Calculated properties

BaTi₂O₅ (barium dititanate) (C2/m) was studied in r2SCAN+rVV10, where its magnetic moment equals 0.00 μB/formula unit.

MgTiRh₆B (F4̄3m) was studied in r2SCAN, where its magnetic moment equals 0.00 μB/formula unit.

alpha-lead(II) fluoride (Pnma) was studied in r2SCANh, where its magnetic moment equals 0.00 μB/formula unit.

Within optPBE-vdW, Ta6Fe7 (R-3m) (remark: other calculations of this phase find no net moment) is found to have a magnetic moment of 8.91 μB/formula unit.

Mn₂PtCdSb₂ (Pm) was studied in PBEsol, where its magnetic moment equals 0.00 μB/formula unit.

Within PBE, NiB (nickel monoboride) (Pnma) is found to have a magnetic moment of 0.00 μB/formula unit.

Hf₈FeCo₂ (C2/m) was studied in r2SCAN, where its magnetic moment equals 0.00 μB/formula unit.

Ba₂Gd(BO₃)₂Cl (P2₁/m) was studied in r2SCAN, where its magnetic moment equals 0.00 μB/formula unit.

Within r2SCAN+rVV10, ThIF₃ (Pnma) is found to have a magnetic moment of 0.00 μB/formula unit.

Within r2SCAN+U+rVV10, KPbCoCl₅ (C2/c) is found to have a magnetic moment of 0.00 μB/formula unit.

Co₄N (tetracobalt nitride) (Pm3̄m) was studied in AM05, where its magnetic moment equals 6.15 μB/formula unit.

Within r2SCAN, Al8B4C3 (R-3c) is found to have a magnetic moment of 0.00 μB/formula unit.

Within r2SCAN, Sr3Pd3Ga2 (Pnma) is found to have a magnetic moment of 0.00 μB/formula unit.

Within r2SCAN+U+rVV10, SrMnInCl₅ (C2/c) is found to have a magnetic moment of 0.00 μB/formula unit.

TbAgAl₂ (Cmcm) was studied in r2SCAN (remark: 4f moments left out), where its magnetic moment equals 0.00 μB/formula unit.

MgRuO4 (I41/a) was studied in r2SCAN (remark: another spin order may be lower), where its magnetic moment equals 1.92 μB/formula unit.

Zr₂RuPd (Fm3̄m) was studied in PBE, where its magnetic moment equals 0.00 μB/formula unit.

Fe₂Ga₅Al (P2₁) was studied in r2SCAN, where its magnetic moment equals 0.00 μB/formula unit.

CaAg₂In (Fm3̄m) was studied in r2SCAN, where its magnetic moment equals 0.00 μB/formula unit.

Within PBEsol, VCrSe₂ (C2/m) is found to have a magnetic moment of 0.00 μB/formula unit.

BaB₄N₄Te (P2₁/m) was studied in r2SCAN+rVV10, where its magnetic moment equals 0.00 μB/formula unit.

Mo₂CuAl₅ (P4/mmm) was studied in r2SCAN, where its magnetic moment equals 0.00 μB/formula unit.

ScAl₇N₈ (Cm) was studied in HSE06, where its magnetic moment equals 0.00 μB/formula unit.

Ti₆CrOsRu₄ (Immm) was studied in r2SCAN (remark: another spin order may be lower), where its magnetic moment equals 1.45 μB/formula unit.